Simulation summary

monoclinic PdV$_2$S$_4$ (palladium vanadium sulfide) (space group C2/m) / r2SCAN meta-GGA / magnetic moment: 0.00 μB per formula unit
orthorhombic MnVO$_4$ (manganese vanadium oxide) (space group Cmmm) / r2SCAN+U / magnetic moment: 4.00 μB/formula unit
TlAl(SO4)2 (space group P-3) / r2SCAN meta-GGA / total spin moment: 0.00 μB/formula unit
B4Co7Zn (space group Pmm2, No. 25) / r2SCAN meta-GGA (remark: the magnetic order is undecided) / total spin moment per formula unit: 1.90 μB